First-principles data

Within HSE12, TiBi (#198) is found to have a conventional cell volume (8 atoms) of 167.8 Å³.
Ca6AuIn2 (P42/mnm) was studied in r2SCAN, where its unit-cell volume equals 560.5 Å³ and its number of atoms in the cell equals 18.
Within PBEsol, rock-salt tin(II) selenide (#225) is found to have a unit cell volume (8 atoms) of 209.9 Å³.
SiC (P-6m2) was studied in PET-OMAD-S (machine-learned potential), where its volume of the conventional unit cell (Z = 1) equals 17.80 Å³.